r2SCAN+U shifted to the HSE06 gap predicts that W2NiLi2O8 in P-1 has a n(0) of 2.13, a clamped-ion dielectric permittivity ε(∞) of 4.55, a n(589 nm) of 2.19, a long-wavelength Δn of 0.122, a birefringence at a wavelength of 589 nm of 0.138 and a V-number of 27.

r2SCAN+rVV10 shifted to the HSE06 gap predicts that ordered Rb2.5Li0.5Sb in P63/mmc has a n(0) of 2.46, a clamped-ion dielectric permittivity ε(∞) of 6.07, a n(589 nm) of 3.20, a long-wavelength Δn of 0.149, a birefringence at a wavelength of 589 nm of 0.684 and a photon energy hν at the 1 per micron onset of direct absorption of 1.21 eV.

r2SCAN+rVV10 shifted to the HSE06 gap gives Li3La2NpSe6 in C2/m a n(0) of 2.51, a clamped-ion dielectric permittivity ε(∞) of 6.28, a n(589 nm) of 2.86, a long-wavelength Δn of 0.187, a birefringence at a wavelength of 589 nm of 0.476 and a photon energy hν at the 1 per micron onset of direct absorption of 2.10 eV.

r2SCAN+rVV10 shifted to the HSE06 gap gives Rb2MgPa2Se6 in C2/m a n(0) of 2.15, a clamped-ion dielectric permittivity ε(∞) of 4.61, a n(589 nm) of 2.26, a long-wavelength Δn of 0.157, a birefringence at a wavelength of 589 nm of 0.222 and a photon energy hν at the 1 per micron onset of direct absorption of 2.31 eV.

r2SCAN+U shifted to the HSE06 gap gives 2H delafossite silver cobalt oxide a n(0) of 2.67, a clamped-ion dielectric permittivity ε(∞) of 7.14, a n(589 nm) of 2.87, a long-wavelength Δn of 0.125, a birefringence at a wavelength of 589 nm of 0.147 and a V-number of 11.

r2SCAN+rVV10 shifted to the HSE06 gap predicts that TiNa2Sb2Se6 in C2/m has a n(0) of 3.97, a clamped-ion dielectric permittivity ε(∞) of 15.7, a n(589 nm) of 2.22, a long-wavelength Δn of 1.702, a birefringence at a wavelength of 589 nm of 1.385 and a photon energy hν at the 1 per micron onset of direct absorption of 0.93 eV.

r2SCAN+rVV10 shifted to the HSE06 gap predicts that defect chalcopyrite Al2HgTe4 has a n(0) of 2.85, a clamped-ion dielectric permittivity ε(∞) of 8.15, a n(589 nm) of 3.34, a long-wavelength Δn of 0.040, a birefringence at a wavelength of 589 nm of 0.055 and a photon energy hν at the 1 per micron onset of direct absorption of 2.02 eV.

r2SCAN shifted to the HSE06 gap predicts that LaTeF in P4/nmm has a n(0) of 2.74, a clamped-ion dielectric permittivity ε(∞) of 7.48, a n(589 nm) of 3.14, a long-wavelength Δn of 0.199, a birefringence at a wavelength of 589 nm of 0.383 and a photon energy hν at the 1 per micron onset of direct absorption of 1.73 eV.

r2SCAN+rVV10 shifted to the HSE06 gap gives ZrRb2Br4Cl2 in I4/mmm a n(0) of 1.87, a clamped-ion dielectric permittivity ε(∞) of 3.49, a n(589 nm) of 1.93, a long-wavelength Δn of 0.045, a birefringence at a wavelength of 589 nm of 0.058 and a V-number of 19.

r2SCAN+rVV10 shifted to the HSE06 gap predicts that C10H14N3NaO5S in P-1 has a n(0) of 1.84, a clamped-ion dielectric permittivity ε(∞) of 3.38, a n(589 nm) of 1.94, a long-wavelength Δn of 0.600, a birefringence at a wavelength of 589 nm of 0.787 and a photon energy hν at the 1 per micron onset of direct absorption of 3.51 eV.

r2SCAN+rVV10 shifted to the HSE06 gap predicts that NbSnI6 in C2/m has a n(0) of 2.70, a clamped-ion dielectric permittivity ε(∞) of 7.27, a n(589 nm) of 2.49, a long-wavelength Δn of 0.592, a birefringence at a wavelength of 589 nm of 0.241 and a photon energy hν at the 1 per micron onset of direct absorption of 0.99 eV.

r2SCAN+rVV10 shifted to the HSE06 gap predicts that K2PaU2S6 in C2/m has a n(0) of 3.08, a clamped-ion dielectric permittivity ε(∞) of 9.48, a n(589 nm) of 1.95, a long-wavelength Δn of 1.284, a birefringence at a wavelength of 589 nm of 0.393 and a photon energy hν at the 1 per micron onset of direct absorption of 0.86 eV.